[r2SCAN shifted to the HSE06 gap] K3Y(PO4)2 (space group P-3m1): onset of direct absorption at 1 per μm = 7.02 eV, theoretical onset above band gap = 0.28 eV, onset of direct absorption at 10 per μm = 7.52 eV, direct absorption at 589 nm = 0.00 per μm, efficiency of an ideal solar cell 0.5 μm thick by direct absorption = 0.0 %